{"compound": "trigonal Mo2N", "space_group": "P-31m", "method": "HSE06 hybrid DFT", "lowest Γ-point phonon frequency excluding acoustic modes (imaginary reported as negative) [1/cm]": 140.6}
{"compound": "trigonal Al2B2P3Sb", "space_group": "P3m1", "method": "HSE06 hybrid DFT", "calculated E_gap [eV]": 0.00}